Simulation summary

[PET-OMAD-S (machine-learned potential)] LiIrIn2 (space group Fm-3m): lowest zone-center optical phonon frequency (negative if imaginary) = 125.3 cm-1, α_V/3 (300 K) = 13.82 ppm/K, mean Gruneisen parameter ⟨γ⟩ (300 K) = 1.966, heat capacity C_p at 300 K = 95.72 J/(mol K), entropy at 298.15 K = 145.24 J/(mol K)
[PBEsol, quasi-harmonic to first order, at constant pressure, with the electrons' part, if any] ScNb4GaSi3 (space group P21): isobaric heat capacity C_p at 300 K (PBEsol) = 201.6 J/(mol K)